With DFT (r2SCAN), we obtain for ScRuRhGe (F$\bar{4}$3m) a 400–700 nm absorption cross section per volume of a sphere in water in the small-particle limit of 11 μm²/μm³ and a 700–1350 nm absorption cross section per volume of a sphere in water in the small-particle limit of 3.3 μm²/μm³.
Calculations on TiTaMoCo (F$\bar{4}$3m) with DFT (r2SCAN) yield a 400–700 nm absorption cross section per volume of a sphere in water in the small-particle limit of 8.0 μm²/μm³ and a 700–1350 nm absorption cross section per volume of a sphere in water in the small-particle limit of 3.3 μm²/μm³.
Calculations on NiPd$_2$Se$_4$ (C2/m) with DFT (r2SCAN) yield a 400–700 nm absorption cross section per volume of a sphere in water in the small-particle limit of 24 μm²/μm³ and a 700–1350 nm absorption cross section per volume of a sphere in water in the small-particle limit of 3.6 μm²/μm³.
With DFT (r2SCAN), we obtain for Zr5Bi (Cmmm) a 400–700 nm absorption cross section per volume of a sphere in water in the small-particle limit of 13 μm²/μm³ and a 700–1350 nm absorption cross section per volume of a sphere in water in the small-particle limit of 5.1 μm²/μm³.